According to r2SCAN, tetragonal CaRhIrSn2 (P4/nmm, #129) has an unscreened free-electron (Drude) plasma energy of 3.54 eV, a lowest principal unscreened plasma frequency of 2.35 eV, a lowest-energy plasmon of 12.83 eV, a plasmonic quality factor −ε1/ε2 at 633 nm of 0.58, a total solar absorptance of an opaque surface of 38 % and a daylight transmittance of a 10 nm film of 34 %.